r²SCAN+U predicts that IrO₄V (I4₁md) has a volume of the conventional unit cell of 246.7 Å³, a number of atoms in the cell of 24 and a volume per atom of 10.28 Å³.
MACE-MPA-0 (machine-learned potential) predicts that O₈PbS₂Sr (Pmc2₁) has a volume of the conventional unit cell (24 atoms) of 329.0 Å³.
optB88-vdW predicts that monoclinic Ga₂O₃ has a unit cell volume (20 atoms) of 217.0 Å³ and a volume per atom of 10.85 Å³.
HSE06 gives Tm2S3 (R-3c) a unit cell volume (hexagonal axes) of 725.1 Å³ and a number of atoms in the cell of 30.
r²SCAN predicts that zinc-blende GaN (F4̄3m) has a volume of the unit cell (8 atoms) of 90.96 Å³.
PET-OMat-S (machine-learned potential) gives scheelite GeO₄Zr a unit cell volume of 258.1 Å³ and a number of atoms in the cell of 24.
r²SCAN+rVV10 predicts that RbSnGeSiP3 (Pnma) has a unit cell volume of 719.3 Å³, a number of atoms in the cell of 28 and a volume per atom of 25.69 Å³.
r²SCAN+U gives Mn8Sb16O33 (P1) a unit cell volume of 922.3 Å³, a number of formula units Z of 1 and a volume per atom of 16.18 Å³.
PBEsol predicts that Fe₂IrNi (P2/m) (remark: not the ground state) has a volume of the conventional unit cell (4 atoms) of 47.20 Å³ and a volume per atom of 11.80 Å³.
EAM (force field) gives Ag₆Al (R3̄) a volume of the conventional unit cell (hexagonal axes) of 355.9 Å³ and a number of formula units Z of 3.
r²SCAN gives CuNiZn₂ (I4/mmm) a conventional cell volume (8 atoms) of 95.92 Å³.
r²SCAN+rVV10 gives C20H12F4N2 (P21/c) a conventional cell volume (76 atoms) of 723.5 Å³.
r²SCAN+U predicts that LiNaNpO₄ (Imma) has a unit cell volume of 374.9 Å³, a number of atoms in the cell of 28 and a volume per atom of 13.39 Å³.
r²SCAN gives AlCuHfRh (F4̄3m) a unit cell volume (Z = 4) of 241.4 Å³.
PET-OMat-S (machine-learned potential) predicts that H₆InLiRu (P312) has a volume of the unit cell (9 atoms) of 90.11 Å³.
r²SCAN predicts that Ag₂HgS₄Si (I4̄2m) has a volume of the conventional unit cell of 358.6 Å³ and a number of formula units Z of 2.
r²SCAN gives Nb3N2 (R-3c) a volume of the unit cell (hexagonal axes) of 372.9 Å³ and a number of atoms in the cell of 30.
r²SCAN+rVV10 predicts that BiS (P3̄m1) has a volume of the conventional unit cell of 331.3 Å³ and a number of formula units Z of 6.
PBEsol predicts that AlTaO4 (I41md) has a unit-cell volume (Z = 4) of 249.2 Å³.
PBEsol predicts that Cd₂MgTe₈Zn₅ (P3m1) has a cell volume V of 481.2 Å³, a number of formula units Z of 1 and a volume per atom of 30.08 Å³.
r²SCAN gives Rb3ClIBr (Imm2) a unit cell volume of 513.4 Å³ and a number of atoms in the cell of 12.
r²SCAN predicts that AlO₆TaTi (P4₂nm) has a volume of the conventional unit cell of 185.6 Å³ and a number of atoms in the cell of 18.
r²SCAN gives Ba2AgGe3 (Fddd) a unit-cell volume of 2695 Å³ and a number of formula units Z of 16.
PET-OMat-S (machine-learned potential) gives SrSn2Ge2 (P-3m1) a unit-cell volume of 142.5 Å³ and a number of atoms in the cell of 5.